DFT results

compound  symmetry  system  method  remark  result
Rb2TcBr6  Fm-3m  -  HSE06  -  theoretical electronic band gap 2.59 eV
Hf4In5Al2  P2/m  -  r²SCAN  -  enthalpy of formation -0.29 eV per atom
Sr2PoO4  Pbam  -  r2SCAN shifted to the HSE06 gap + spin-orbit coupling  -  theoretical energy difference ΔE (absorption onset minus band gap) 0.69 eV; direct-transition absorption onset at α = 10 × 10⁴ cm⁻¹ 3.48 eV; direct absorption coefficient at 589 nm 0.00 per μm; limiting efficiency of a 0.5-micrometre-thick solar cell based on the direct absorption spectrum 8.1 %
Y3MnAlS7 (12-30)  P6_3  outermost layer 2 S, subsurface S, from the bulk band edges  r²SCAN  -  surface electron affinity (EA) 4.18 eV
YScRh2  P4/mmm  -  r²SCAN  -  reflectivity for light of wavelength 450 nm 28 %; reflectivity for light of wavelength 550 nm 43 %; reflectivity for light of wavelength 633 nm 54 %; reflectivity for light of wavelength 650 nm 57 %
Al6Pb5  R-3c  -  PBEsol  -  VRH shear modulus G 17.75 GPa; isotropic Young's modulus in the Voigt–Reuss–Hill (VRH) scheme 46.87 GPa; elastic stiffness c11 63.90 GPa; elastic stiffness c12 28.78 GPa; elastic stiffness c13 30.63 GPa; elastic stiffness c33 87.76 GPa
CrFe3Rh6  P2_1/m  -  r²SCAN  -  magnetic moment on the chromium atom -2.73 μB
LaTiB4  P6/mmm  -  r²SCAN  -  La-5d N(E_F) per eV per La atom 0.71; La-4f N(E_F) per eV per La atom 0.13; Ti-3d N(E_F) per eV per Ti atom 0.49; B-2p N(E_F) per eV per B atom 0.099
LiNiF6 (11-26)  R-3  -  r2SCAN+U+rVV10  -  surface energy σ 0.35 J/m2
MgFeRh4Zn2  P4/mmm  -  r²SCAN  -  fractional change in magnetic moment per fractional change in volume 0.64; bulk modulus (K) 179 GPa
CIPS (CuInP2S6)  Cc  -  r2SCAN+rVV10  -  enthalpy of formation -0.45 eV per atom
Ir7NiSn4  C2/m  -  N12  doubtful: it includes the strain energy of another functional's geometry  enthalpy of formation -0.16 eV per atom